Simulation summary

At the r²SCAN+rVV10 level, AgSeS2O8 [C2/m] shows an asymptotic Curie temperature of -33 K.

According to r²SCAN+rVV10, SrZrSe3 [Pnma] (at 300 K) has a median free path of the heat carriers of 9.7 nm, a κ-weighted median phonon speed of 1.9 km s⁻¹ and a median relaxation time of heat-carrying phonons of 5.2 ps.

According to r²SCAN, Ti4MnRu3 [No. 123] has an imaginary part of the dielectric constant due to interband transitions at 0.5 eV of 54, an imaginary part of the dielectric constant due to interband transitions at 0.75 eV of 33, an imaginary part of the dielectric constant due to interband transitions at 1 eV of 29, an imaginary part of the dielectric constant due to interband transitions at 1.25 eV of 27, an imaginary part of the dielectric constant due to interband transitions at 1.5 eV of 26 and an imaginary part of the dielectric constant due to interband transitions at 2 eV of 31.

At the r²SCAN level, CaBe2P2 [No. 164] shows an electron Fröhlich coupling constant of 0.667, a polaron binding energy for electrons of 34 meV, an electron polaron effective mass of 0.55 m₀, a Frohlich coupling strength for holes of 0.456, a binding energy of the hole polaron of 23 meV and a m* (hole polaron) of 0.40 m₀.

At the r²SCAN+rVV10 level, Y2TeS [No. 160] shows a formation energy from the elements of -1.97 eV per atom.

According to PBEsol, CdPb4SeTe4 [No. 44] has a calculated band gap of 0.67 eV.

At the r²SCAN level, Y2NiRh2Si3 [Amm2] shows a real permittivity ε′ at 633 nm of -2.2 and an imaginary part of the dielectric function at 633 nm of 16.

At the HSE06 level, a tin substitutional on indium paired with a fluorine substitutional on oxygen in InGaZnO4 [No. 10] (ordered alloy) shows a total spin moment for q = +2 of 0 μ_B.

According to r²SCAN, LaRh3As [No. 107] has a real permittivity ε′ at 633 nm of 0.23 and an imaginary part of the dielectric function at 633 nm of 22.

At the r²SCAN level, Pd12InBi3 [No. 123] shows a CIELAB lightness of 85, a CIELAB red-green coordinate a* of 0.00, a b* of 1 and a C* of 1.

At the PBEsol level, BeHg4Te5 [No. 82] ((001) in-plane biaxial strain of +2.4%, no out-of-plane cell relaxation) shows an elastic strain energy of 10.06 meV/atom and a mean in-plane stress σ∥ (positive = tensile) of 2.037 GPa.

According to r²SCAN+rVV10, 79.5ZnO–20.5Al2O3 glass (mol%) (remark: a learned potential made the glass) has a harmonic heat capacity at 100 K of 0.246 J/(g K), a harmonic heat capacity at 150 K of 0.357 J/(g K), a harmonic heat capacity at 200 K of 0.446 J/(g K), a harmonic heat capacity at 250 K of 0.514 J/(g K), a harmonic heat capacity at room temperature of 0.565 J/(g K) and a harmonic heat capacity at 400 K of 0.633 J/(g K).